Computed values

compound	symmetry	functional	result
Bi2OS2	No. 72	r2SCAN+rVV10	theoretical electronic band gap of a single layer 1.81 eV; theoretical monolayer band gap with spin-orbit coupling 1.43 eV
C16H20Mo6N6NiO22	No. 2	hybrid DFT (HSE06)	theoretical electronic band gap of a single layer 3.49 eV
InSiS3	No. 162	hybrid DFT (HSE06)	theoretical electronic band gap of a single layer 2.87 eV
MnPdO6 (manganese palladium oxide)	No. 1	hybrid DFT (HSE06)	theoretical electronic band gap of a single layer 1.88 eV
C34H18O20Sr5	P-1	hybrid DFT (HSE06)	theoretical electronic band gap of a single layer 4.86 eV
SrEuI2F2	No. 99	r2SCAN+rVV10	theoretical electronic band gap of a single layer 1.64 eV; theoretical minimum spin-conserving direct band gap of the monolayer 1.70 eV; theoretical monolayer band gap with spin-orbit coupling 1.39 eV
Pb2MnBr6 (lead manganese bromide)	No. 12	hybrid DFT (HSE06)	theoretical electronic band gap of a single layer 3.85 eV
MgMn2I6 (magnesium manganese iodide)	No. 12	hybrid DFT (HSE06)	theoretical electronic band gap of a single layer 3.49 eV
Au2SnS3 (gold tin sulfide)	No. 36	hybrid DFT (HSE06)	theoretical electronic band gap of a single layer 2.33 eV
FeBAs2O6	No. 15	hybrid DFT (HSE06)	theoretical electronic band gap of a single layer 3.38 eV
LaS2Br2	C2/m	hybrid DFT (HSE06)	theoretical electronic band gap of a single layer 2.56 eV
GeO (germanium(II) oxide)	No. 44	hybrid DFT (HSE06)	theoretical electronic band gap of a single layer 3.82 eV
Ni(AsF6)2	No. 2	hybrid DFT (HSE06)	theoretical electronic band gap of a single layer 6.29 eV
AgCuBr2	Cm	r2SCAN+rVV10	theoretical electronic band gap of a single layer 1.88 eV
Ti2N2BrCl	Pmm2	hybrid DFT (HSE06)	theoretical electronic band gap of a single layer 1.60 eV
YbRe2O8 (ytterbium rhenium oxide)	No. 164	hybrid DFT (HSE06)	theoretical electronic band gap of a single layer 1.27 eV
BSe (boron monoselenide)	No. 166	hybrid DFT (HSE06)	theoretical electronic band gap of a single layer 3.86 eV
BiMo2O7(O3)	P21/m	hybrid DFT (HSE06)	theoretical electronic band gap of a single layer 3.39 eV
U(HPO3)2	P-3m1	r2SCAN+rVV10	theoretical electronic band gap of a single layer 1.21 eV; theoretical monolayer direct band gap 1.27 eV
NbP2Se6	No. 1	hybrid DFT (HSE06)	theoretical electronic band gap of a single layer 1.44 eV
CdInF3	C2/m	r2SCAN+rVV10	theoretical electronic band gap of a single layer 2.30 eV; theoretical monolayer direct band gap 3.07 eV
ThPo2	No. 164	hybrid DFT (HSE06)	theoretical electronic band gap of a single layer 1.80 eV
Ta6O13(TeO3)2	No. 176	r2SCAN+rVV10	theoretical electronic band gap of a single layer 3.63 eV; theoretical monolayer direct band gap 3.84 eV